First-principles data

SiGe (Cm, #8) by DFT-PBEsol → conventional cell volume 257.3 Å³, number of formula units Z 6
WMoS₂Te₂ (Pm, #6) by r2SCAN+D3(BJ) → unit cell volume (6 atoms) 127.9 Å³
HfWCu4 (F-43m) by DFT (LDA) (remark: doubtful) → cell volume (24 atoms) 311.6 Å³
NaLiCu₂Cl₄ (I4̄2m, #121) by DFT-r2SCAN → unit cell volume 343.8 Å³, number of atoms in the cell 16
BeH₂ (I4̄2d, #122) by DFT-r2SCAN → volume of the conventional unit cell 96.96 Å³, number of atoms in the cell 12
γ-TaNO by MACE-MPA-0 (machine-learned potential) → unit-cell volume 332.7 Å³, number of formula units Z 8
PbSn₃Te₃Se (Amm2, #38) by DFT-PBEsol → volume of the conventional unit cell (16 atoms) 486.6 Å³, volume per atom 30.41 Å³
Cu₂Co₃O₅ (C2/m, #12) by r2SCAN+U → conventional cell volume (Z = 2) 196.2 Å³, volume per atom 9.810 Å³
BaSrZn₂SiAl (P3m1, #156) by DFT-HSE06 → volume of the unit cell 164.4 Å³, number of formula units Z 1
InAlPAs (Pmn21) by PET-OMat-S (machine-learned potential) → unit cell volume (8 atoms) 198.1 Å³
InGa2P2As (I-4m2) by DFT-r2SCAN → volume of the unit cell 273.9 Å³, number of formula units Z 2, volume per atom 22.83 Å³
MgGeSb₂O₈ (C2/m, #12) by DFT-HSE06 → volume of the conventional unit cell (24 atoms) 302.1 Å³